DFT results

formula, space group, functional, total magnetic moment [μB per formula unit]
Ni2SiO6, P-31m, r2SCAN, 0.00
Zr2CrCoIr2Al2, P-4m2, r2SCAN, 1.30
BaNbO3, P6_3/mmc, r2SCAN, 0.00
rutile MgF2, -, r2SCAN, 0.00